We ran r²SCAN on KAgCeF<sub>6</sub> (P-3) and found that its r2SCAN-calculated gap in the absence of spin-orbit effects is 0.91 eV.
When Cs<sub>2</sub>MgBr<sub>4</sub> (P2<sub>1</sub>/m) is calculated with r²SCAN, the r2SCAN-calculated gap in the absence of spin-orbit effects is 4.92 eV.